First-principles data

Task: estimate the a dielectric-dependent hybrid+SOC result for β-Al0.5In0.25Ga1.25O3/β-(AlxGa1−x)2O3 (x = 0.75) (substrate: β-Al0.75Ga1.25O3(−201)) (remark: this method failed a lab check: barrier for holes).
Answer: valence band step from β-Al1.5Ga0.5O3 to β-Al0.5In0.25Ga1.25O3 0.606 eV

Task: estimate the HSE06+SOC result for AlAs1−xSbx (x = 0.6875)/AlP1−xSbx (x = 0.5) (substrate: AlP0.5Sb0.5(001)).
Answer: valence band step from AlP0.5Sb0.5 to AlAs0.3125Sb0.6875 0.436 eV, calculated E_g(AlAs0.3125Sb0.6875) 1.209 eV and calculated E_g(AlP0.5Sb0.5) 1.460 eV

Task: estimate the HSE06+SOC result for AlAs0.6875Sb0.3125/AlP0.5Sb0.5 on AlAs0.6875Sb0.3125(001).
Answer: valence band step from AlP0.5Sb0.5 to AlAs0.6875Sb0.3125 0.017 eV, calculated E_g(AlAs0.6875Sb0.3125) 1.599 eV and calculated E_g(AlP0.5Sb0.5) 1.453 eV

Task: estimate the HSE06+SOC result for GaAs1−xPx (x = 0.625)/CdxMg1−xS (x = 0.5) (substrate: GaAs(110)).
Answer: valence band step from Cd0.5Mg0.5S to GaAs0.375P0.625 1.715 eV, calculated E_g(GaAs0.375P0.625) 1.691 eV and calculated E_g(Cd0.5Mg0.5S) 3.119 eV

Q: What does a dielectric-dependent hybrid+SOC give for BaTi0.75Ge0.25O3/BiGaO3 on BaTi0.75Ge0.25O3(001)?
A: The valence band step from BiGaO3 to BaTi0.75Ge0.25O3 is -1.067 eV, the calculated E_g(BaTi0.75Ge0.25O3) is 3.346 eV and the calculated E_g(BiGaO3) is 2.982 eV.

Task: estimate the a dielectric-dependent hybrid+SOC result for β-In0.25Ga1.75O3/β-Al1.25In0.5Ga0.25O3 on β-Al0.25In0.5Ga1.25O3(010) (remark: this method failed a lab check: barrier for holes).
Answer: valence band step from β-Al1.25In0.5Ga0.25O3 to β-In0.25Ga1.75O3 0.112 eV

Task: estimate the HSE06+SOC result for ZnSe1−xTex (x = 0.0625)/Si1−xGex (x = 0.875) (substrate: GaAs(110)).
Answer: valence band step from Si0.125Ge0.875 to ZnSe0.9375Te0.0625 -1.334 eV, calculated E_g(ZnSe0.9375Te0.0625) 2.186 eV and calculated E_g(Si0.125Ge0.875) 0.764 eV

Q: What does a dielectric-dependent hybrid+SOC give for Y0.5Bi0.5InO3/Ba0.5Sr0.5TiO3 on Ba0.5Sr0.5TiO3(001)?
A: The valence band step from Ba0.5Sr0.5TiO3 to Y0.5Bi0.5InO3 is 0.568 eV, the calculated E_g(Y0.5Bi0.5InO3) is 4.194 eV and the calculated E_g(Ba0.5Sr0.5TiO3) is 3.286 eV.